According to r2SCAN+U, a single Bi ↔ Fe site swap in Bi3FeO7 (space group P2_1) (charge: 0) has a defect formation energy E_form of a closely spaced antisite pair of -0.60 eV.
According to r²SCAN, Cu3Au3Al2 (space group Immm) has a reflectivity for light of wavelength 450 nm of 46 %, a reflectivity for light of wavelength 550 nm of 70 %, a reflectivity for light of wavelength 633 nm of 80 % and a reflectivity for light of wavelength 650 nm of 81 %.